{"formula": "HfZrO4", "sg": "P-4m2, #115", "xc": "r²SCAN+rVV10", "unit cell volume [Å³]": 66.54, "number of atoms in the cell": 6}
{"formula": "CuMnS4", "sg": "P21/c", "xc": "r²SCAN", "unit cell volume (Z = 2) [Å³]": 205.8}